Calculated properties

CoFeIr2 (I-4m2, tetragonal) by r²SCAN → energy lowering from the most stable collinear to a spiral spin structure 0.0 meV per magnetic atom, spin-spiral rotation angle per unit length 0 ° per nm, spin-spiral turn angle between the closest neighbors that turn, measured from collinear alignment 0.00 degrees, share of the cost of twisting the spins removed by exchange frustration 60 %